formula; symmetry; system; functional; remark; result
TiSnGeO6; P-31c; -; r2SCAN; -; "titanium 3d occupation number per atom 1.9; centroid of the occupied Ti 3d PDOS (E_VBM = 0) -3.19 eV; tin 5s occupation number per atom 0.6; centroid of the occupied Sn 5s PDOS (E_VBM = 0) -6.79 eV; tin 5p occupation number per atom 0.9; centroid of the occupied Sn 5p PDOS (E_VBM = 0) -4.25 eV"
TaMo3; Immm; -; r2SCAN; -; "mean Ta Bader volume 15.1 Å^3; mean Mo Bader volume 16.5 Å^3"
CrB-type scandium monosilicide; -; -; GAM; -; lowest Γ-point phonon frequency excluding acoustic modes (imaginary reported as negative) 224.1 cm⁻¹
tetragonal rhenium ruthenium zinc phosphide Re2RuZn2P3; I4mm; -; r2SCAN+rVV10; -; enthalpy of formation -0.17 eV atom⁻¹
Pr2Cu2Cd; C2/m; -; r2SCAN; -; "modulus of rigidity 17.7 GPa; Young's modulus (Y) 48.2 GPa; Poisson's ratio 0.36; volumetric mass density 7.39 g cm⁻³; bulk modulus under hydrostatic loading 57.1 GPa; A^U 0.93"
AlPSe; C2/m; -; r2SCAN+rVV10; -; "electric field gradient (EFG) V_zz at aluminum nuclei -2.80 ×10²¹ V/m²; aluminum electric field gradient (EFG) asymmetry parameter 0.20; Al quadrupolar coupling constant C_Q (absolute value) 9.94 MHz; highest Al NQR frequency 2.96 MHz; electric field gradient (EFG) V_zz at phosphorus nuclei -10.7 ×10²¹ V/m²; phosphorus electric field gradient (EFG) asymmetry parameter 0.68"
orthorhombic barium yttrium sulfide BaY2S4; Cmcm; -; r2SCAN+rVV10; -; "electron density-of-states effective mass 0.57 m₀; electron effective density of states (Nc) at room temperature 1.1e+19 cm^-3; energy distance from the lowest conduction band to the next 0.20 eV; effective mass (holes) 1.5 m₀; effective hole mass for density of states calculations 1.6 m₀; hole effective density of states (Nv) at room temperature 5.2e+19 cm^-3"
orthorhombic RuAsP; Pmn2_1; ruthenium vacancy defect; r2SCAN with HSE06 band edges; further charges may be stable; "ZPL (h⁺ capture at q = -1) 0.75 eV; reorganisation energy λ for hole capture by a centre of charge -1 0.11 eV; E_em (radiative h⁺ capture, initial charge -1) 0.65 eV; emission FWHM at room temperature for hole capture in charge state -1 0.18 eV"
okayamalite (Ca2SiB2O7); -; calcium vacancy defect; r2SCAN with HSE06 band edges; -; "transition level ε(1-/2-) measured from the VBM 2.88 eV; transition level ε(1-/2-) measured down from the CBM 4.85 eV"
monoclinic benzonitrile; Pc; -; r2SCAN+D3(BJ); -; enthalpy of formation 0.15 eV atom⁻¹
monoclinic rubidium holmium thulium selenide Rb2HoTmSe4; P2/m; -; r2SCAN+rVV10; -; "effective mass of electrons along the crystallographic b axis 0.45 m₀; electron mass 3° off the a-axis 0.46 m₀; electron effective mass at 3° from the normal to the ab plane 0.67 m₀"
cubic TaMn4Zn intermetallic; F-43m; -; r2SCAN; -; "logarithmic derivative of the magnetic moment with respect to volume 2.11; bulk modulus under hydrostatic loading 123 GPa"
tetragonal strontium rhodium iridium antimonide Sr2RhIr3Sb4; P-4m2; -; r2SCAN; -; volumetric mass density 10.1 g cm⁻³
monoclinic sodium strontium aluminum phosphide NaSr2AlP3; C2/m; -; r2SCAN+rVV10; -; magnetization M 0.00 Bohr magnetons per atom
Pt7Au; Fm-3m; -; N12; -; enthalpy of formation 0.03 eV atom⁻¹
La2YPt3Ge4; P-4m2; -; r2SCAN; -; "first-neighbor distance r(Pt–Ge) 2.50 Å; first-neighbor distance r(Y–Ge) 2.84 Å; first-neighbor distance r(La–Ge) 3.31 Å"
garnet-type Ca3Zn3Te2O12; -; fluorine incorporated on the oxygen sublattice, at the defect's most favorable μ limit; r2SCAN with HSE06 band edges; further charges may be stable; midgap formation energy 0.42 eV
monoclinic lanthanum yttrium scandium oxide La3YSc2O6; C2/m; +0.5% uniaxial strain parallel to [001]; r2SCAN; -; volume 20.0 A^3/atom
orthorhombic Hf2Co2Cu intermetallic; Immm; -; r2SCAN; -; "magnetic ordering temperature in the mean-field approximation 350 K; Weiss temperature 312 K"
monoclinic FeCrO4F; C2/c; -; r2SCAN+U; -; "stiffness coefficient c11 176 GPa; stiffness coefficient c12 24.7 GPa; stiffness coefficient c13 61.3 GPa; stiffness coefficient c22 36.1 GPa; stiffness coefficient c23 6.6 GPa; stiffness coefficient c33 127 GPa"
Sc4Mg5Ni2; P2/m; -; r2SCAN; -; "unscreened Drude plasma frequency ħω_p 3.36 eV; smallest principal Drude plasma energy ħω_p 3.06 eV; lowest volume plasmon energy E_p 12.20 eV; localised surface plasmon Q factor (−ε_1/ε_2) for 633 nm light 0.48; fraction of incident sunlight absorbed by an opaque specimen 35 %; visible light transmission (VLT) through a 10 nm film 33 %"
monoclinic thallium magnesium titanium bromide TlMgTiBr6; Cc; -; r2SCAN+U+rVV10 shifted to the HSE06 gap; -; "computed absorption edge offset above E_g 0.18 eV; energy at which direct absorption first reaches 10 per micrometre 3.95 eV; direct optical absorption coefficient α at λ = 589 nm 0.00 per μm; theoretical maximum power conversion efficiency of a 0.5 μm thick solar cell from direct absorption 5.4 %"
LaHgHfSb3; P21/m; -; PBEsol; -; lowest Γ-point phonon frequency excluding acoustic modes (imaginary reported as negative) 39.14 cm⁻¹
tetragonal BaSrAu2 intermetallic; P4/mmm; -; r2SCAN; -; ρ_0λ along c 14.41 10⁻¹⁶ Ω m²